We ran a learned potential, harmonic, on a structure that the potential relaxed and DFT didn't on In$_3$TeSe$_3$ (C2/m, no. 12) and found that its lowest optical phonon at Γ (negative if imaginary) by a learned potential is 7 cm⁻¹, its highest phonon at Γ without the LO shift by a learned potential is 250 cm⁻¹, its lowest phonon among the waves that double the cell (negative if imaginary) by a learned potential is -18 cm⁻¹, its most imaginary phonon (negative, or 0 if there is none) by a learned potential is -19 cm⁻¹ and its top of the phonon spectrum by a learned potential is 257 cm⁻¹.

When Ta18WGe11 (C2) (element: W) is calculated with a learned potential, harmonic, on a structure that the potential relaxed and DFT didn't, the lowest optical phonon at Γ (negative if imaginary) by a learned potential is 17 cm⁻¹, the highest phonon at Γ without the LO shift by a learned potential is 289 cm⁻¹, the lowest phonon among the waves that double the cell (negative if imaginary) by a learned potential is 14 cm⁻¹, the most imaginary phonon (negative, or 0 if there is none) by a learned potential is 0 cm⁻¹, the top of the phonon spectrum by a learned potential is 290 cm⁻¹ and the mean phonon frequency by a learned potential is 161 cm⁻¹.

When BaGe2NbN5 (R3m) is calculated with PET-MAD, harmonic, on a structure that the potential relaxed and DFT didn't, the lowest optical phonon at Γ (negative if imaginary) by a learned potential is 95 cm⁻¹, the highest phonon at Γ without the LO shift by a learned potential is 922 cm⁻¹, the lowest phonon among the waves that double the cell (negative if imaginary) by a learned potential is 32 cm⁻¹, the most imaginary phonon (negative, or 0 if there is none) by a learned potential is 0 cm⁻¹, the top of the phonon spectrum by a learned potential is 948 cm⁻¹ and the mean phonon frequency by a learned potential is 394 cm⁻¹.